Ba2PdPaO6 (space group P4/mmm) / r2SCAN / visible light transmission (VLT) through a 10 nm film 88 % / spectral width of the hyperbolic regime 0.89 eV / interband ε_2 averaged over 800–2500 nm 3.4